| Compound | Symmetry | Functional | Result |
|---|---|---|---|
| HgRu3SiGe | No. 139 | BEEF-vdW | cell volume V (Z = 4) 356.8 Å³ |
| PtHfSi | No. 62 | vdW-DF-cx | unit cell volume 192.2 Å³; number of formula units Z 4 |
| In2CN2O2 | No. 164 | DFT (PBEsol) | unit cell volume 87.39 Å³; number of formula units Z 1 |
| BiLiCe | No. 216 | PET-OMat-S (machine-learned potential) | conventional cell volume (12 atoms) 325.6 Å³ |
| SnGa2CdN4 | No. 121 | r2SCAN meta-GGA | cell volume V (Z = 2) 213.0 Å³ |
| CoSnSi | F-43m | PET-OMAD-S (machine-learned potential) | unit cell volume (Z = 4) 189.5 Å³; volume per atom 15.79 Å³ |
| gallium monoarsenide (GaAs) | - | GFN1-xTB (tight binding) | conventional cell volume 192.6 Å³; number of atoms in the cell 8 |
| Al2Ti | No. 139 | DFT (PBE) | conventional cell volume 97.59 Å³; number of atoms in the cell 6 |
| ZnNd2BaO5 | No. 140 | r2SCAN+rVV10 | unit cell volume 523.8 Å³; number of formula units Z 4 |
| AuGeAs | No. 160 | PET-MAD-S 1.6+D3(BJ) (machine-learned potential) | cell volume (hexagonal axes, 9 atoms) 216.0 Å³ |
| AlCuAu2 | No. 119 | r2SCAN meta-GGA | unit cell volume (Z = 2) 121.1 Å³; volume per atom 15.14 Å³ |
| Ga3ScN4 | No. 221 | SevenNet-l3i5 (machine-learned potential) | unit cell volume 83.01 Å³; number of formula units Z 1 |